Calculated properties

compound & space group & system & functional & remark & result \\
\hline
cubic ZnPd3 & Pm-3m & - & DFT-LDA & - & lowest zone-centre optic mode frequency (negative when imaginary) 144.0 cm^-1 \\
Na3H2F & I4/mmm & - & DFT (PBEsol) & - & lowest zone-centre optic mode frequency (negative when imaginary) 125.0 cm^-1 \\
tetragonal Al2ZnTa & I-4m2 & - & DFT (PBEsol) & - & lowest zone-centre optic mode frequency (negative when imaginary) 134.3 cm^-1 \\
orthorhombic AlNi4Sc & Cmmm & - & MACE-MPA-0 (machine-learned potential) & - & lowest zone-centre optic mode frequency (negative when imaginary) 78.92 cm^-1 \\
tetragonal ordered NaBeAs0.25P0.75 & I4mm & at 6 GPa & DFT (PBEsol) & - & lowest zone-centre optic mode frequency (negative when imaginary) 142.4 cm^-1; mean electronic dielectric constant ε_∞ 7.674; long-wavelength index of refraction (isotropic average) 2.770 \\
NdAuIn3 & I4mm & - & PET-OMat-S (machine-learned potential) & - & lowest zone-centre optic mode frequency (negative when imaginary) 19.12 cm^-1 \\
rhombohedral Sc3C & R-3m & - & DFT (PBEsol) & - & lowest zone-centre optic mode frequency (negative when imaginary) 43.30 cm^-1; e-ph resistivity at 300 K (I ∥ ab) 74.12 μΩ·cm; phonon-limited resistivity along the c axis at 300 K 83.81 μΩ·cm; total EPC strength λ 0.374; mean free path l_e of conduction electrons at 300 K 3.203 nm \\
tetragonal CuYOTe & P4/nmm & at 5 GPa & Hartree-Fock & - & lowest zone-centre optic mode frequency (negative when imaginary) 56.33 cm^-1 \\
Ag2CdSiSe4 & I-42m & -1% uniaxial strain along [001] & r2SCAN meta-GGA & - & lowest zone-centre optic mode frequency (negative when imaginary) 26.51 cm^-1 \\
tetragonal Zn4RbP2As & P4/mmm & - & DFT (PBEsol) & - & lowest zone-centre optic mode frequency (negative when imaginary) -60.57 cm^-1 \\
cubic SnCo2Sc & Fm-3m & (001) biaxial strain, ε = +3% & PET-OMat-S (machine-learned potential) & - & lowest zone-centre optic mode frequency (negative when imaginary) 168.9 cm^-1 \\
tetragonal Al2Os2LaB & P4/mmm & - & MACE-MPA-0 (machine-learned potential) & - & lowest zone-centre optic mode frequency (negative when imaginary) 69.37 cm^-1 \\
Ca3VO4 & P2/c & - & SevenNet-l3i5 (machine-learned potential) & - & lowest zone-centre optic mode frequency (negative when imaginary) 155.2 cm^-1 \\
AlB2-type YSi2 & - & +2.4% [0001]/[1-100] shear strain & SevenNet-0 (machine-learned potential) & - & lowest zone-centre optic mode frequency (negative when imaginary) -43.29 cm^-1 \\
ScTiMn4 & F-43m & - & r2SCAN meta-GGA & doubtful & lowest zone-centre optic mode frequency (negative when imaginary) 191.3 cm^-1 \\
orthorhombic Pd2Nb & Immm & - & DFT (PBEsol) & - & lowest zone-centre optic mode frequency (negative when imaginary) 137.1 cm^-1 \\
Ti2Ni & I4/mcm & - & DFT (PBEsol) & - & lowest zone-centre optic mode frequency (negative when imaginary) 137.9 cm^-1 \\
rhombohedral CsNS3 & R3m & - & r2SCAN meta-GGA & - & lowest zone-centre optic mode frequency (negative when imaginary) 58.04 cm^-1 \\
tetragonal GaMg2KO4 & I-42m & - & DFT (PBEsol) & - & lowest zone-centre optic mode frequency (negative when imaginary) 169.1 cm^-1 \\
rhombohedral RuCdF6 & R-3 & - & DFT (PBEsol) & - & lowest zone-centre optic mode frequency (negative when imaginary) 105.1 cm^-1 \\
Y2HfIr3 & P4/mmm & - & PET-MAD-S 1.6 (machine-learned potential) & - & lowest zone-centre optic mode frequency (negative when imaginary) 49.58 cm^-1 \\
TiTaGaC & P-3m1 & on the lattice of HfTaGaC & MACE-MPA-0 (machine-learned potential) & - & lowest zone-centre optic mode frequency (negative when imaginary) 64.87 cm^-1 \\
cubic AlTaF6 & Fm-3m & - & SevenNet-l3i5 (machine-learned potential) & - & lowest zone-centre optic mode frequency (negative when imaginary) -62.54 cm^-1 \\
RbBeCl3 & Cmc21 & - & r2SCAN meta-GGA & - & lowest zone-centre optic mode frequency (negative when imaginary) 41.78 cm^-1; mean electronic dielectric constant ε_∞ 2.437; long-wavelength index of refraction (isotropic average) 1.561 \\